Simulation summary

formula	space group	system	theory	result
vysotskite (PdS)	P42/m	interstitial Ag	the study of a defect (r2SCAN, against HSE06's band edges)	E_form (mid-gap Fermi level, growth conditions favoring the defect) 1.39 eV; interstitial formation energy at mid-gap (elemental reference) 1.39 eV
hexagonal InAl₂Sb₃ (indium aluminum antimonide)	P6₃mc	H in an interstitial position (Hᵢ)	the study of a defect (r2SCAN+rVV10, against HSE06's band edges)	E_form (mid-gap Fermi level, growth conditions favoring the defect) 1.38 eV
zinc blende MgTe	-	Cu substituting for Mg (CuMg)	the study of a defect (r2SCAN+rVV10, against HSE06's band edges)	E_form (mid-gap Fermi level, growth conditions favoring the defect) 0.40 eV
beta-InSe	P6₃/mmc	Zn in an interstitial position (Znᵢ)	the study of a defect (r2SCAN+rVV10, against HSE06's band edges)	E_form (mid-gap Fermi level, growth conditions favoring the defect) 1.36 eV; interstitial formation energy at mid-gap (elemental reference) 1.01 eV